First-principles data

C10H9I3N2 (space group P-1); r2SCAN+rVV10; mh* (5° from b): 1.9 m_0; m* of holes at 22° from the normal to (100): 2.0 m_0; hole effective mass mh* normal to the (001) plane: 25 m_0
W3TeO12 (space group P1, No. 1); r2SCAN; hole mass along an axis tilted 13° from [110]: 2.1 m_0; hole mass along an axis tilted 15° from [1−10]: 2.5 m_0; hole effective mass at 2° from the c* axis: 33 m_0
Ca(BF4)F (space group C2/c); r2SCAN; effective hole mass mh parallel to [101]: 5.8 m_0
SrPb2SnBr8 (space group P2/m, No. 10); r2SCAN+rVV10; hole mass along an axis tilted 12° from [101]: 0.67 m_0; hole effective mass along [010]: 0.74 m_0; hole mass along an axis tilted 14° from [10−1]: 2.3 m_0
LiY4AgO8 (space group Cmmm, No. 65); r2SCAN; mh* (∥ c): 1.3 m_0; hole effective mass along [100]: 1.3 m_0; hole effective mass along [010]: 3.7 m_0
ZnSbI (space group Cmcm, No. 63); r2SCAN+rVV10; hole effective mass along [100]: 0.12 m_0; hole effective mass along [010]: 1.1 m_0; mh* (∥ c): 1.6 m_0
BaCuSeF (space group P4/nmm, No. 129); r2SCAN; effective hole mass parallel to the ab plane: 0.68 m_0
C20H26N10O14 (space group P-1, No. 2); r2SCAN+rVV10; effective mass of holes at 3° to the a-axis: 1.8 m_0; effective mass of holes at 15° to the ac-plane normal: 12 m_0